r2SCAN meta-GGA run on SrAuZn2In (I4mm, no. 107) finished: volume of the conventional unit cell = 227.4 Å³, number of atoms in the cell = 10, volume per atom = 22.74 Å³